We ran r2SCAN + spin-orbit coupling on positive charge carriers (holes) in cesium magnesium hydride Cs2MgH4 in I4/mmm, tetragonal and found that its Seebeck coefficient at 300 K and a carrier concentration of 1e+18 cm⁻³ is 667 uV/K, its Seebeck coefficient at 300 K and a carrier concentration of 1e+19 cm⁻³ is 470 uV/K, its Seebeck coefficient at 300 K and a carrier concentration of 1e+20 cm⁻³ is 276 uV/K and its Seebeck coefficient at 300 K and a carrier concentration of 1e+21 cm⁻³ is 108 uV/K.

We ran HSE06 + spin-orbit coupling on Ge/Zn0.9375Cd0.0625Se on GaAs(110) and found that its valence band offset ΔE_v (positive if lower in Zn0.9375Cd0.0625Se) is 1.505 eV, its calculated E_g(Ge) is 0.711 eV and its calculated E_g(Zn0.9375Cd0.0625Se) is 2.234 eV.

When Sr2Mn3Sb2O2 in I4/mmm, tetragonal is calculated with r2SCAN meta-GGA, the logarithmic derivative of the magnetic moment with respect to volume is 0.29 and the hydrostatic bulk modulus is 59.6 GPa.

When Nb3Mo2Mn in Cmmm is calculated with r2SCAN meta-GGA, the (ρλ)_max (worst transport axis) is 22.7 ×10⁻¹⁶ Ω m².